Simulation summary

crystal; space group; functional; result
sodium oxide (Na2O); Fm-3m; r²SCAN; "cell volume V (Z = 4) 165.5 Å³; volume per atom 13.79 Å³"
hexagonal zinc selenide; -; SOGGA11; "unit cell volume 96.48 Å³; number of atoms in the cell 4"
Al7Re4Ge; P3212; r²SCAN; "cell volume V 514.4 Å³; number of formula units Z 3"
Rb8HBr3Cl4; R-3m; r2SCAN+rVV10; "volume of the unit cell (hexagonal axes) 1747 Å³; number of atoms in the cell 48"
FeMnSe2; Pccm; r²SCAN; unit cell volume (Z = 2) 190.0 Å³
Zn4TeSe3; Pm-3m; AM05; "cell volume 155.6 Å³; number of formula units Z 1"
PtNbTaS6; Cm; r2SCAN+D3(BJ); "conventional cell volume 362.5 Å³; number of formula units Z 2"
PbMnSb2O8; Cmmm; HSE06; conventional cell volume (Z = 2) 301.9 Å³